| Crystal | Symmetry | Case | Theory | Result |
|---|---|---|---|---|
| sodium gallium germanide (NaGaGe) | P6₃/mmc | - | r2SCAN | ΔEf -0.2 eV per atom |
| zinc beryllium selenide (Zn₃BeSe₄) | P4̄3m | mobile holes (h⁺) | r2SCAN + SOC | Seebeck coefficient (1e+18 cm⁻³ doping, 300 K) 521 uV/K; Seebeck coefficient (1e+19 cm⁻³ doping, 300 K) 325 uV/K; Seebeck coefficient (1e+20 cm⁻³ doping, 300 K) 148 uV/K; Seebeck coefficient (1e+21 cm⁻³ doping, 300 K) 50 uV/K |
| Pt-Cu-Ag-Bi compound Pt₄CuAg₃Bi₈ | P3̄m1 | - | PET-MAD-S 1.6 (machine-learned potential) | c44 18.56 GPa; maximum zone-centre vibrational frequency of the computational cell 171.4 cm^-1; E_mix (ref. PtAgBi₂ and PtCuBi₂, both P3̄m1) 11.05 meV/atom; ν (Hill average) 0.359; polycrystalline longitudinal sound velocity 2.872 km/s; transverse sound velocity vt of the polycrystalline aggregate 1.346 km/s |
| thallium lead iron bromide (Tl₂PbFeBr₆) | P1̄ | - | HSE06 | calculated Eg 3.4 eV |
| magnesium zinc oxide (Mg₃ZnO₄) | Imm2 | - | r2SCAN | ΔEf -2.6 eV per atom |
| Cs₅CuO₂Te | P4/mmm | 0.5 GPa | r2SCAN+D3(BJ)-ATM | minimum optical phonon frequency ω_min at the Γ point (imaginary modes negative) 34.64 cm^-1 |
| Cs₅PdO₂Se | P4/mmm | - | r2SCAN+rVV10 | first-neighbor distance r(Pd–O) 1.93 Å; first-neighbor distance r(Cs–O) 2.91 Å; first-neighbor distance r(Cs–Se) 3.85 Å |
| indium telluride (In₂Te) | P3̄m1 | - | r2SCAN | average DOS within approximately ±0.2 eV of the Fermi level 0.297 states/eV per atom; mean magnitude of the group velocity on the Fermi surface 8.196 10⁵ m/s |
| FeTh8S17 | C2/m | - | r2SCAN | energy above the ground-state hull 7 meV/atom; cohesive energy per atom 6.11 eV per atom; ρ 6.53 g/cc; heat of formation with spin-orbit effects included -2.169 eV per atom |
| pentaniobium trisilicide | I4/mcm | - | r2SCAN | mean Bader charge on niobium atoms 0.76 e; mean Bader charge on silicon atoms -1.26 e |
| barium platinum antimonide (BaPtSb) | P6̄m2 | - | PBEsol + SOC | resistivity ρ at 300 K 56 micro-ohm cm |
| gallium tin oxide (Ga₄SnO₈) | C2/m | - | r2SCAN | u_rms(Ga) along a at 298 K 0.064 Å; root-mean-square displacement of gallium atoms along b at 298 K 0.060 Å; r.m.s. amplitude of thermal vibration of Ga along the c-axis at T = 298 K 0.065 Å; u_rms(Sn) along a at 298 K 0.073 Å; root-mean-square displacement of tin atoms along b at 298 K 0.051 Å; r.m.s. amplitude of thermal vibration of Sn along the c-axis at T = 298 K 0.059 Å |
| gadolinium ruthenium oxide (GdRuO₃) | Cmcm | - | r2SCAN | ΔEf -2.4 eV per atom |
| lead manganese bromide (PbMnBr₆) | P3̄1m | - | r2SCAN+U+rVV10 | first-neighbor distance r(Mn–Br) 2.49 Å; first-neighbor distance r(Pb–Br) 3.01 Å |
| Zr₅Si₂Te | I4/mcm | - | r2SCAN | electronic density of states N(EF) with SO coupling 0.65 per eV per atom |
| Ga2TaNb3O12 | Cmm2 | - | r2SCAN | atomic volume 11 A^3/atom |
| rubidium silver sulfide (Rb₃AgS₂) | R3̄c | - | r2SCAN+rVV10 | EFG Vzz (Rb) 3.19 ×10²¹ V/m²; quadrupole asymmetry parameter for rubidium 0.90; Rb NQCC (absolute value) 10.3 MHz; highest pure quadrupole resonance frequency of rubidium 5.80 MHz; EFG Vzz (Ag) -26.1 ×10²¹ V/m²; quadrupole asymmetry parameter for silver 0.00 |
| Ba2PdUO6 | C2/m | - | HSE06 | calculated Eg 2.8 eV |
| Fe2Ga2Te5 | C2 | - | r2SCAN+rVV10 | atomic volume 28 A^3/atom |
| La-Ni-Ga compound La₂Ni₂Ga | Cmmm | - | r2SCAN | ε2 at 0.5 eV excluding the intraband (Drude) term 83; ε2 at 0.75 eV excluding the intraband (Drude) term 41; ε2 at 1 eV excluding the intraband (Drude) term 42; ε2 at 1.25 eV excluding the intraband (Drude) term 30; ε2 at 1.5 eV excluding the intraband (Drude) term 25; ε2 at 2 eV excluding the intraband (Drude) term 22 |
| magnesium tantalum nitride (MgTaN₂) | I4₁/amd | - | HSE06 | calculated Eg 0.0 eV |
| Mo-Ru-Co compound MoRu₆Co | Cmm2 | - | LDA | average DOS within approximately ±0.2 eV of the Fermi level 0.980 states/eV per atom |
| silver chromium disulfide | R3m | - | r2SCAN | first-neighbor distance r(Cr–S) 2.39 Å; first-neighbor distance r(Ag–S) 2.41 Å |
| Mg₂Zn₉GeF₂₄ | C2/m | - | derived from HSE06, and from the study of self-trapping (r2SCAN, with the carrier's self-interaction removed), with any spin-orbit correction | calculated bandgap with any SOC correction, minus the depth of the hole polaron level 1.44 eV |